Compound, Space group, Case, Functional, E_form [eV/atom]
Gd₂Ti₀.₅Ru₁.₅O₇, "Fd3̄m, no. 227", disordered solid solution, r²SCAN, -2.69